* Lu2CrTh3O12 (space group Cm): r²SCAN unit cell volume 501.1 Å³, number of formula units Z 2
* rock-salt TiC: GFN1-xTB (tight binding) unit cell volume 78.39 Å³, number of formula units Z 4
* HgS (space group Pm-3m): rSCAN unit cell volume (Z = 1) 40.78 Å³, volume per atom 20.39 Å³
* RbBa2I4Cl (space group I4/mcm): r2SCAN+rVV10 unit cell volume 1294 Å³, number of formula units Z 4
* Ba3Mg2Zn (space group P4/mmm): PBEsol unit cell volume (Z = 1) 219.2 Å³
* Cd2Be4SOTe4 (space group C2): r²SCAN unit cell volume (Z = 2) 531.5 Å³
* SnSiGe2 (space group R3m): PBE unit cell volume (hexagonal axes) 309.5 Å³, number of formula units Z 3
* InN (space group P-6m2): OFR2 unit cell volume 26.22 Å³, number of atoms in the cell 2, volume per atom 13.11 Å³
* Hg2Mg4SeTe5 (space group P3m1): PBEsol unit cell volume 392.5 Å³, number of formula units Z 1
* AgAl4 (space group R-3m): LDA unit cell volume (hexagonal axes) 238.2 Å³, number of formula units Z 3
* RhNbF8 (space group P-1): r2SCAN+rVV10 unit cell volume 536.8 Å³, number of formula units Z 4
* TiGeSi (space group Fdd2): PBEsol unit cell volume 350.9 Å³, number of atoms in the cell 24
* Hf6CN5 (space group C2/m): MACE-MPA-0 (machine-learned potential) unit cell volume 281.7 Å³, number of atoms in the cell 24
* ZrNbC2 (space group R-3m): PBE unit cell volume (hexagonal axes) 145.0 Å³, number of atoms in the cell 12
* Ga5N4As (space group R3m): PBEsol unit cell volume (hexagonal axes, Z = 3) 396.5 Å³
* tetragonal CaTiO3: r²SCAN unit cell volume 225.0 Å³, number of formula units Z 4, volume per atom 11.25 Å³